Q: What does LAK give for Si2CSn (space group Fmm2) (+2% uniaxial strain along [001])?
A: The volume is 19.3 Å^3/atom.

Q: What does DFT-r2SCAN give for SrCoN (space group Cmcm)?
A: The volume is 18.0 Å^3/atom.

Task: estimate the WC result for ordered Sn0.25Si0.75 (space group P3m1).
Answer: volume 23.3 Å^3/atom

Q: What does DFT-r2SCAN give for Sr2MgIrO6 (space group Fm-3m)?
A: The volume is 12.3 Å^3/atom.